Computed values

- amorphous Si3N4, Zn on Si's site, mean over sites: r2SCAN (remark: the same calculation in HSE06 failed its lab check in oxides; a learned potential made the glass) charge-state transition level (0/-1) referenced to the VBM 0.09 eV, charge-state transition level (-1/-2) referenced to the VBM 0.65 eV, charge-state transition level (0/-2) referenced to the VBM 0.37 eV
- SrSn₂Te₃ (space group Pmc2₁): r2SCAN+rVV10 E_form -0.79 eV per atom
- YAgP₂S₆ (space group P-31c), hole carriers: HSE06 with spin–orbit coupling (PF/τ)_max (300 K) 15 ×10¹⁰ W/(m K² s), (PF/τ)_max (600 K) 21 ×10¹⁰ W/(m K² s), (PF/τ)_max (900 K) 23 ×10¹⁰ W/(m K² s)
- Ir₃Te₄Se₂ (space group C2/m): r2SCAN DOS at the Fermi level 0.20 per eV per atom
- Cu₂AuPSe₄ (space group I-42m): r2SCAN copper 3d occupation number per atom 9.8, occupied Cu 3d band centre relative to the VBM -2.29 eV, gold 5d occupation number per atom 9.7, occupied Au 5d band centre relative to the VBM -3.73 eV, phosphorus 3p occupation number per atom 3.0, selenium 4p occupation number per atom 4.6
- Bi₂CrO₆ (space group Aea2): r2SCAN (remark: signs depend on the cell's orientation) r33 -17.6 pm/V, r51 -13.3 pm/V, r13 -8.26 pm/V, r23 -3.76 pm/V, r42 -0.74 pm/V
- Ag₄Cu₃ (space group I4/mmm): PET-OMat-S (machine-learned potential) average volume per atom 15.2 Å3/atom
- HfNi on amorphous SiO2: r2SCAN with HSE06 band edges (remark: a learned potential made the glass; doubtful) p-type Schottky barrier 5.475 eV
- Ti3BO (space group Cmcm): r2SCAN imaginary part of the dielectric constant due to interband transitions at 0.5 eV 56, imaginary part of the dielectric constant due to interband transitions at 0.75 eV 33, imaginary part of the dielectric constant due to interband transitions at 1 eV 30, imaginary part of the dielectric constant due to interband transitions at 1.25 eV 27, imaginary part of the dielectric constant due to interband transitions at 1.5 eV 21, imaginary part of the dielectric constant due to interband transitions at 2 eV 17
- AsP₃ (space group Cm), T/K = 300: r2SCAN+rVV10 κ_ph 25 W/m-K, κ_L (isotopically pure) 25 W/m-K, lattice thermal conductivity of a polycrystal with 100 nm grains 14 W/m-K, lattice thermal diffusivity 16 mm²/s, C_V per unit volume 1.58 MJ/(m³ K), heat-capacity-weighted mean anharmonic linewidth relative to frequency (%) 0.46
- P213 CoSi(100) on Pm-3m Mg3NF3(100): r2SCAN+rVV10 shortest film–substrate distance 2.12 Å, interfacial dipole energy 1.74 eV
- Y3FeAlS7 (space group P63): r2SCAN bulk modulus 66 GPa
- zinc cyanamide (space group I-42d), Si dopant on a N site (Si_N), in equilibrium with the competing phases the host would decompose into: r2SCAN with HSE06 band edges (remark: further charges may be stable) formation energy in the +3 charge state with the Fermi level at the valence band maximum 1.86 eV, formation energy in the +2 charge state with the Fermi level at the valence band maximum 3.50 eV, formation energy in the +1 charge state with the Fermi level at the valence band maximum 4.79 eV, formation energy in the 0 charge state with the Fermi level at the valence band maximum 6.65 eV, formation energy in the -1 charge state with the Fermi level at the valence band maximum 9.61 eV
- TiCuSb (space group I4/mmm): r2SCAN imaginary part of the dielectric constant due to interband transitions at 0.5 eV 34, imaginary part of the dielectric constant due to interband transitions at 0.75 eV 30, imaginary part of the dielectric constant due to interband transitions at 1 eV 26, imaginary part of the dielectric constant due to interband transitions at 1.25 eV 24, imaginary part of the dielectric constant due to interband transitions at 1.5 eV 22, imaginary part of the dielectric constant due to interband transitions at 2 eV 16
- TlAcTeO₆ (space group P-31c): r2SCAN oxygen 2p occupation number per atom 4.9, occupied O 2p band centre relative to the VBM -2.00 eV
- SrAm₂Se₄ (space group I-42d): r2SCAN+rVV10 average volume per atom 25.4 Å3/atom
- Zr₄Ir₇Ga₆ (space group Im-3m): r2SCAN unsigned quadrupole coupling constant (QCC) of Ga 11.2 MHz, highest ν_NQR(Ga) 5.61 MHz
- strontium zinc silicate (space group P-42₁m), Sr vacancy defect (Vac_Sr): r2SCAN with HSE06 band edges (remark: further charges may be stable) E_ZPL (electron capture, initial charge -1) 3.85 eV, reorganization energy for electron capture by the q = -1 defect 1.38 eV, mean phonon energy E_ph for capture of an electron by the -1 charge state 77 meV, lower bound on the electron–phonon coupling strength (Huang–Rhys S) for electron capture at defect charge -1 17.8, classical barrier height E_b for radiationless electron capture at defect charge -1 1.10 eV, photoluminescence peak energy for radiative recombination of a conduction-band electron with the defect in charge state -1 2.47 eV
- SrAl₂Ge₂ (space group P-3m1), neutral Al vacancy defect (Vac_Al), Al-rich limit: r2SCAN unrelaxed E_form 2.45 eV
- Ti4P5 (space group I4/m): PET-OMat-S (machine-learned potential) frequency of the lowest Γ-point optical mode (negative values denote imaginary frequencies) 144.7 1/cm
- Hf₂TiTe₆ (space group C2/m), under biaxial strain of -1% in the (100) plane: rev-vdW-DF2 average volume per atom 29.4 Å3/atom
- ytterbium hexaboride (space group Pm-3m): r2SCAN DOS at the Fermi level 0.25 per eV per atom
- ordered In₀.₇₅Ga₀.₂₅Te₀.₇₅Se₀.₁₂₅S₀.₁₂₅ (space group P1): PET-MAD-S 1.6 (machine-learned potential) E_form -0.39 eV per atom
- TbCo₄B (space group P6/mmm), (10-11)-oriented surface, a half layer of Tb termination above Co: r2SCAN direction-averaged surface stress (tensile positive) 0.9 N/m
- CuAlBr₃Cl (space group P1): r2SCAN+rVV10 shifted to the HSE06 gap principal refractive index at 589 nm (axis inclined 23° to c) 1.84, refractive index at 589 nm in a direction 42° from the b axis 1.86, index of refraction at 589 nm along a principal axis tilted 56° from a 1.87
- BiAtCl2 (space group C2/m): HSE06 calculated E_g 2.93 eV
- Sc₃CuGa₃Ge₂ (space group P-62m): r2SCAN bulk modulus 96 GPa
- Cs₂TlVI₆ (space group C2/m): r2SCAN+U+rVV10 energy above the ground-state hull 38 meV per atom, volumetric mass density 4.89 g/cm3, formation enthalpy with spin-orbit coupling -1.057 eV per atom
- Lu₃RuO₇ (space group Amm2), T/K = 600: r2SCAN a-axis phonon thermal conductivity κ_ph 2.5 W/m-K, lattice thermal conductivity along the b axis 1.7 W/m-K, κ_ph ∥ c 1.5 W/m-K
- Ba₆Co₂₅S₂₇ (space group P-1): r2SCAN saturation magnetization 0.011 T
- LaNiSb (space group F-43m): r2SCAN La RMS displacement per axis at 0 K 0.034 Å, Ni RMS displacement per axis at 0 K 0.056 Å, Sb RMS displacement per axis at 0 K 0.036 Å
- V5Mo2 (space group C2/m): r2SCAN DOS at the Fermi level 1.14 per eV per atom